{"compound": "orthorhombic Ag3GeF8", "space_group": "#21", "method": "HSE", "theoretical gap of one spin [eV]": 3.86}